Crystal & Symmetry & Method & Result & experiment \\
\hline
PbS & P63mc & r2SCAN shifted to the HSE06 gap + SOC & ordinary index n_o at 589 nm (E ⊥ c) 4.08; refractive index along the c axis at 589 nm 4.70 & PbS (Fm-3m): refractive index 3.91 (average index, visible light), refractive index 4.17 (long-wavelength limit, n infinity) \\
monoclinic K₂YAcTe₄ & #10 & r2SCAN shifted to the HSE06 gap + SOC & refractive index at 589 nm normal to the ab plane 2.51; refractive index n along [010] at λ = 589 nm 2.76; refractive index at 589 nm for light polarized along a 2.79 & - \\
rhombohedral CaZnAsI & #166 & r2SCAN+rVV10 shifted to the HSE06 gap & ordinary index n_o at 589 nm (E ⊥ c) 3.05; refractive index along the c axis at 589 nm 2.73 & - \\
LaTiTaO6 & C2 & r2SCAN shifted to the HSE06 gap & refractive index at 589 nm nearly normal to the bc plane 2.06; refractive index n along [010] at λ = 589 nm 2.15; index of refraction at 589 nm for light polarized 9° from the c-axis 2.17 & - \\